Computed values

crystal & space group & functional & remark & result \\
\hline
NaInSnO4 & Pnma & DFT (r2SCAN) & - & unit cell volume (Z = 4) 343.8 Å³ \\
Mo₅Nb₆Hf & P3m1 & DFT (r2SCAN) & - & unit cell volume (12 atoms) 205.2 Å³; volume per atom 17.10 Å³ \\
Mg₄SrRb & F-43m & DFT (LDA) & - & unit cell volume (24 atoms) 743.5 Å³ \\
MgY₂Te₄ & Fd-3m & hybrid DFT (HSE06) & - & unit cell volume (Z = 8) 1964 Å³; volume per atom 35.08 Å³ \\
SnCo₂MnSc₂ & P-3m1 & DFT (r2SCAN) & - & unit cell volume (6 atoms) 96.46 Å³ \\
LiGeBO₃ & P2₁ & hybrid DFT (HSE06) & - & unit cell volume 164.5 Å³; number of atoms in the cell 12; volume per atom 13.71 Å³ \\
Mo₃Dy₂O₁₂ & P-42₁m & hybrid DFT (HSE06) & - & unit cell volume (34 atoms) 574.3 Å³ \\
Ga3AlN4 & Cm & DFT (r2SCAN) & - & unit cell volume 178.6 Å³; number of atoms in the cell 16 \\
Cu₄Sc₃ & I4/mmm & hybrid DFT (HSE06) & - & unit cell volume 233.7 Å³; number of formula units Z 2 \\
Ta5Al & Cmmm & DFT-PBEsol & - & unit cell volume (Z = 2) 207.7 Å³; volume per atom 17.31 Å³ \\
Ni4Cu2Zn & C2/m & DFT (r2SCAN) & - & unit cell volume (14 atoms) 154.3 Å³ \\
ZnCu₆Pd & P-6m2 & DFT (r2SCAN) & - & unit cell volume 97.36 Å³; number of formula units Z 1 \\
Sn3Ge7C2 & Cm & optB86b-vdW & - & unit cell volume 528.9 Å³; number of atoms in the cell 24 \\
triclinic Na₄P₄O₁₂·4H₂O & - & DFT (r2SCAN) & - & unit cell volume 364.8 Å³; number of formula units Z 1 \\
V6P2N & P-62m & DFT (r2SCAN) & - & unit cell volume 101.9 Å³; number of atoms in the cell 9 \\
CdPd₃ & P6₃/mmc & r2SCAN-L & - & unit cell volume 130.6 Å³; number of atoms in the cell 8; volume per atom 16.32 Å³ \\
t-zirconia & - & PET-OMat-S (machine-learned potential) & - & unit cell volume 69.34 Å³; number of formula units Z 2; volume per atom 11.56 Å³ \\
lithium niobite & P6₃/mmc & MACE-MPA-0 (machine-learned potential) & - & unit cell volume (Z = 2) 81.23 Å³ \\
Sn₂TiO₆ & C2 & DFT (r2SCAN) & - & unit cell volume 229.3 Å³; number of formula units Z 2; volume per atom 12.74 Å³ \\
AlAg₃TmLi & R3m & DFT (r2SCAN) & - & unit cell volume (hexagonal axes) 340.0 Å³; number of atoms in the cell 18; volume per atom 18.89 Å³ \\
HfZr2Ni4Sb4 & I-42m & DFT (r2SCAN) & - & unit cell volume (Z = 2) 440.2 Å³ \\
Ba4SiGe & R-3m & DFT (LDA) & - & unit cell volume (hexagonal axes) 696.4 Å³; number of formula units Z 3 \\
LuScO₃ & R-3c & MACE-MPA-0 (machine-learned potential) & - & unit cell volume (hexagonal axes) 405.1 Å³; number of formula units Z 6; volume per atom 13.50 Å³ \\
magnesium silicon nitride & R-3m & SevenNet-0+D3(BJ) (machine-learned potential) & - & unit cell volume (hexagonal axes) 100.2 Å³; number of atoms in the cell 12 \\
Cs2CdZnF6 & I4/mmm & hybrid DFT (HSE06) & - & unit cell volume 334.8 Å³; number of atoms in the cell 20 \\
chalcopyrite zinc silicon phosphide & I-42d & DFT (LDA) & - & unit cell volume 293.0 Å³; number of atoms in the cell 16 \\
AuScBaS₃ & Cmcm & DFT-PBEsol & - & unit cell volume (Z = 4) 522.9 Å³ \\
RbGeO & I4/mmm & DFT (r2SCAN) & - & unit cell volume 318.5 Å³; number of formula units Z 4; volume per atom 26.54 Å³ \\
MoNb₇IrTi₇La₈O₄₈ & P1 & r2SCANh & - & unit cell volume 904.3 Å³; number of formula units Z 1 \\
Ga2Ge & C2/m & PET-OMAD-S (machine-learned potential) & doubtful: the cells may differ in a second way, such as a distortion that only some of them made, so their differences needn't come from the stated change & unit cell volume 108.0 Å³; number of formula units Z 2 \\
Al₃Li & Cmmm & r2SCAN+SOC & - & unit cell volume (8 atoms) 129.0 Å³ \\
Sr₄SbAsBr₂ & P2/m & r2SCAN+rVV10 & - & unit cell volume 275.0 Å³; number of formula units Z 1; volume per atom 34.37 Å³ \\